First-principles data

V12IrPt3 (Pmmm) was studied in r2SCAN, where its magnetic moment equals 0.00 μB/formula unit.

PtSnO3(CO3) (P1) was studied in r2SCAN+rVV10, where its magnetic moment equals 0.00 μB per formula unit.

Within PBE+U, Na4Li2Co3O6 (C2/c) is found to have a magnetic moment of 0.00 μB per formula unit.

Within rev-vdW-DF2, Pt3Br2Cl4 (Immm) is found to have a net magnetic moment per f.u. of 0.00 μB.

Within r2SCAN+rVV10, KPt3Br7 (R3) is found to have a net moment per formula unit of 0.00 μB.

Within r2SCANh, MgZn2Se3 (Cc) is found to have a net magnetic moment per f.u. of 0.00 μB.

Within r2SCAN+D3(BJ), C4H12CuN2O6 (C2/c) (remark: other calculations of this phase find no net moment) is found to have a total spin moment per formula unit of 1.0 μB.

Within PBEsol, ThRu2B2 (Fddd) is found to have a total magnetic moment per formula unit of 0.00 μB.

Sr2Pr2NiCrO8 (Amm2) was studied in r2SCAN+rVV10 (remark: 4f moments left out; the magnetic order is undecided), where its total spin moment equals 4.00 μB/formula unit.

BaAgCuF6 (P312) was studied in r2SCAN, where its magnetic moment equals 2.00 μB per formula unit.

Ga4Se3 (Pnnm) was studied in r2SCAN+rVV10, where its magnetic moment per formula unit equals 0.00 μB.

Within r2SCAN+rVV10, SrCrF4 (I4/mcm) (remark: the magnetic order is undecided) is found to have a magnetic moment of 4.00 μB per formula unit.

Within r2SCAN, K2Mg5AlPb2 (I4/mmm) is found to have a net magnetic moment of 0.00 μB/formula unit.

Within HSE06, MoVTe4 (P-3m1) (remark: another spin order may be lower) is found to have a magnetic moment of 1.00 μB per formula unit.

TiNb2SbTe6 (Fmm2) was studied in r2SCAN+rVV10, where its total magnetization equals 0.00 μB per formula unit.

Within TM, CsNpCuS3 (Cmcm) is found to have a total magnetic moment of 3.0 μB/formula unit.

ScNbN2 (P6_3/mmc) was studied in PBE, where its net magnetic moment equals 0.00 μB per formula unit.

Within r2SCAN, AlO(OH) (Pmn2_1) is found to have a net magnetic moment of 0.00 μB/formula unit.

Within r2SCAN+U, Li2MnSiO4 (Pc) is found to have a magnetic moment per formula unit of 0.00 μB.

Within HSE06, MgB7 (Imma) is found to have a magnetic moment of 0.00 μB per formula unit.

Within PBE, Cs3CrO4F (I4/mcm) is found to have a net magnetic moment of 0.00 μB per formula unit.

Within PBEsol, MnCoNi2 (F-43m) (remark: another spin order may be lower) is found to have a magnetic moment per formula unit of 6.01 μB.

Within r2SCAN, Mo2Co3Rh3 (P-6m2) is found to have a magnetic moment per formula unit of 0.00 μB.

Within r2SCAN, LiSrZnAlO4 (I-4) is found to have a magnetic moment of 0.00 μB/formula unit.